DFT results

## W2MoSe4S2 [P3m1]
r2SCAN + SOC results
conduction spin splitting: 18 meV